compound & symmetry & method & result \\
\hline
SrPd2Ge & P63/mmc & DFT (r2SCAN) & cell volume V (Z = 2) 174.2 Å³ \\
ZrSHCl & R3m, #160 & rev-vdW-DF2 & cell volume V (hexagonal axes, 12 atoms) 202.0 Å³ \\
PbHfO3 & C2/m, #12 & HISS & cell volume V 302.7 Å³; number of formula units Z 4; volume per atom 15.14 Å³ \\
Ca2MnMoO6 & R3, #146 & DFT (r2SCAN) & cell volume V (hexagonal axes) 360.3 Å³; number of atoms in the cell 30 \\
Sr2Co(CO3)F5 & P21/c, #14 & r²SCAN+U & cell volume V (48 atoms) 616.3 Å³; volume per atom 12.84 Å³ \\
CuSn2Sb3 & Cc & DFT (r2SCAN) & cell volume V (Z = 4) 761.5 Å³ \\
phi-AgIn2 & - & DFT (PBEsol) & cell volume V 261.4 Å³; number of formula units Z 4 \\
ordered V2In0.5Ga0.5N & P-6m2, #187 & DFT (r2SCAN) & cell volume V 101.4 Å³; number of atoms in the cell 8 \\
RbBa5Sn2Bi & Amm2, #38 & r²SCAN+rVV10 & cell volume V 797.8 Å³; number of formula units Z 2; volume per atom 44.32 Å³ \\
ordered Ba0.5Ca0.5O & P-6m2, #187 & rigid-ion Morse (force field) & cell volume V (4 atoms) 67.52 Å³ \\
Eu2Fe17B3 & R-3m, #166 & PBE+U & cell volume V (hexagonal axes, 66 atoms) 842.8 Å³ \\
In3AlAs2Sb2 & P3m1, #156 & HISS & cell volume V 236.9 Å³; number of formula units Z 1 \\